Calculated properties

monoclinic F6HgK3 (P21/c) was studied in r²SCAN, where its electron mass (along b) equals 13 m_e, its electron mass (at 7° from the normal to the ab plane) equals 14 m_e and its electron mass (at 7° from a) equals 16 m_e.